DFT results

Calculations on monoclinic Br₃GaLi [P2₁/m, #11] with r2SCAN+rVV10 shifted to the HSE06 gap yield a static index of refraction (electronic only) of 1.94, an electronic dielectric constant of 3.77, a real part of the complex refractive index at 589 nm of 2.00, a long-wavelength birefringence of 0.023, a double refraction for 589 nm light of 0.012 and a Vd of 23.

With r2SCAN shifted to the HSE06 gap, we obtain for KZrSnF7 [Pmna] a static index of refraction (electronic only) of 1.62, an electronic dielectric constant of 2.62, a real part of the complex refractive index at 589 nm of 1.64, a long-wavelength birefringence of 0.018, a double refraction for 589 nm light of 0.020 and a Vd of 39.

With r2SCAN shifted to the HSE06 gap, we obtain for monoclinic As₂CuO₈Sr₂ [C2/m, #12] a static index of refraction (electronic only) of 1.68, an electronic dielectric constant of 2.82, a real part of the complex refractive index at 589 nm of 1.70, a long-wavelength birefringence of 0.054, a double refraction for 589 nm light of 0.069 and a Vd of 43.

With r2SCAN+U shifted to the HSE06 gap, we obtain for CrVO4-type O₄PTi [Cmcm, #63] a static index of refraction (electronic only) of 1.81, an electronic dielectric constant of 3.28, a real part of the complex refractive index at 589 nm of 1.84, a long-wavelength birefringence of 0.124, a double refraction for 589 nm light of 0.137 and a Vd of 36.